Computed values

* YbClF [P4/nmm, No. 129], at 300 K: DFT-r2SCAN cubic forces at classical thermal displacements percent of harmonic 18, four phonon percent of heat carrying phonons scattering 8, tunnelling percent of conductivity 4
* Rb2Ti(IO3)6 [R-3], temperature: 600 K: DFT-r2SCAN cubic forces at classical thermal displacements percent of harmonic 23, four phonon percent of heat carrying phonons scattering 18, tunnelling percent of conductivity 59
* Ba2MnHfSe5 [Cmc21], temperature: 600 K: r2SCAN+rVV10 cubic forces at classical thermal displacements percent of harmonic 28, four phonon percent of heat carrying phonons scattering 15, tunnelling percent of conductivity 28
* Cr$_{3}$NiMg$_{2}$S$_{8}$ [R-3m, No. 166], at 300 K: DFT-r2SCAN cubic forces at classical thermal displacements percent of harmonic 17, four phonon percent of heat carrying phonons scattering 8, tunnelling percent of conductivity 6
* Ca3BN3 [P63/m], at 300 K: DFT-r2SCAN cubic forces at classical thermal displacements percent of harmonic 14, four phonon percent of heat carrying phonons scattering 4, tunnelling percent of conductivity 3
* mückeite (NiCuBiS$_{3}$), at 600 K: DFT-r2SCAN cubic forces at classical thermal displacements percent of harmonic 28, four phonon percent of heat carrying phonons scattering 16, tunnelling percent of conductivity 15
* Cr$_{3}$B$_{7}$O$_{13}$I [F-43c, No. 219], at 600 K: r2SCAN+U cubic forces at classical thermal displacements percent of harmonic 14, four phonon percent of heat carrying phonons scattering 11, tunnelling percent of conductivity 40
* In2SeS2 [I41md], at 300 K: r2SCAN+rVV10 cubic forces at classical thermal displacements percent of harmonic 20, four phonon percent of heat carrying phonons scattering 29, tunnelling percent of conductivity 7
* Bi$_{2}$NdO$_{4}$Br [P4/mmm, No. 123], at 300 K: DFT-r2SCAN cubic forces at classical thermal displacements percent of harmonic 16, four phonon percent of heat carrying phonons scattering 14, tunnelling percent of conductivity 3
* Nd2SnS5 [Pbam], at 300 K: DFT-r2SCAN cubic forces at classical thermal displacements percent of harmonic 17, four phonon percent of heat carrying phonons scattering 6, tunnelling percent of conductivity 7
* NiP2O6 [C2/c], at 600 K: r2SCAN+U cubic forces at classical thermal displacements percent of harmonic 17, four phonon percent of heat carrying phonons scattering 22, tunnelling percent of conductivity 14
* Rb$_{2}$SiS$_{3}$ [C2/m, No. 12], at 300 K: r2SCAN+rVV10 cubic forces at classical thermal displacements percent of harmonic 19, four phonon percent of heat carrying phonons scattering 23, tunnelling percent of conductivity 18
* Ru$_{2}$SrO$_{6}$ [P-31m, No. 162], at 600 K: DFT-r2SCAN cubic forces at classical thermal displacements percent of harmonic 23, four phonon percent of heat carrying phonons scattering 12, tunnelling percent of conductivity 11
* TiMnTeO$_{6}$ [P-31c, No. 163], at 300 K: r2SCAN+U cubic forces at classical thermal displacements percent of harmonic 13, four phonon percent of heat carrying phonons scattering 7, tunnelling percent of conductivity 7
* Mo$_{2}$InCuO$_{8}$ [C2/c, No. 15], at 600 K: DFT-r2SCAN cubic forces at classical thermal displacements percent of harmonic 21, four phonon percent of heat carrying phonons scattering 21, tunnelling percent of conductivity 36
* delta′-SrSiO$_{3}$, at 600 K: DFT-r2SCAN cubic forces at classical thermal displacements percent of harmonic 20, four phonon percent of heat carrying phonons scattering 18, tunnelling percent of conductivity 41
* Y4N2Se2S [C2/m], at 600 K: DFT-r2SCAN cubic forces at classical thermal displacements percent of harmonic 21, four phonon percent of heat carrying phonons scattering 13, tunnelling percent of conductivity 6
* NbOI2 [C2], at 600 K: r2SCAN+rVV10 cubic forces at classical thermal displacements percent of harmonic 25, four phonon percent of heat carrying phonons scattering 16, tunnelling percent of conductivity 3
* MnIn2SnO6 [R3], at 300 K: r2SCAN+U cubic forces at classical thermal displacements percent of harmonic 15, four phonon percent of heat carrying phonons scattering 5, tunnelling percent of conductivity 3
* GeO [Pca2$_{1}$, No. 29], at 300 K: r2SCAN+rVV10 cubic forces at classical thermal displacements percent of harmonic 17, four phonon percent of heat carrying phonons scattering 7, tunnelling percent of conductivity 1
* BaB4S7 [Pmn21], at 600 K: DFT-r2SCAN cubic forces at classical thermal displacements percent of harmonic 20, four phonon percent of heat carrying phonons scattering 10, tunnelling percent of conductivity 13
* NdGa3(BO3)4 [R32], at 300 K: DFT-r2SCAN cubic forces at classical thermal displacements percent of harmonic 13, four phonon percent of heat carrying phonons scattering 16, tunnelling percent of conductivity 10
* AlMg$_{2}$CuSe$_{4}$ [I-42m, No. 121], at 600 K: DFT-r2SCAN cubic forces at classical thermal displacements percent of harmonic 30, four phonon percent of heat carrying phonons scattering 28, tunnelling percent of conductivity 8
* chalcopyrite ZnGeAs$_{2}$, at 300 K: DFT-r2SCAN cubic forces at classical thermal displacements percent of harmonic 17, four phonon percent of heat carrying phonons scattering 9, tunnelling percent of conductivity 1